DFT results

Formula & Space group & Method & ΔHf [eV atom⁻¹] \\
\hline
AuCs₄I₃ & #221 & r2SCAN+rVV10 & -1.36 \\
CuHf₂Ir₅ & #139 & DFT-PBE & -0.67 \\
BaAgP3O9 & P-6c2 & r2SCAN+rVV10 & -2.35 \\
NiPtS₂Si₂ & #4 & DFT (r2SCAN) & -0.62 \\
CuS₆TaW₂ & #193 & r2SCAN+rVV10 & -0.90 \\
As₃BGaIn & #44 & DFT-PBEsol & 0.05 \\
N₂ScZr & #131 & DFT (r2SCAN) & -2.10 \\
TlMo6Se8 & R-3 & DFT (r2SCAN) & -0.61 \\
HMgSbSr & #156 & DFT (r2SCAN) & -0.81 \\
HLu₂NbO₆ & #9 & DFT (r2SCAN) & -3.12 \\
PtSi₂Tm₆ & #189 & DFT (r2SCAN) & -0.76 \\
Cl₈ReSn & #71 & r2SCAN+rVV10 & -0.99 \\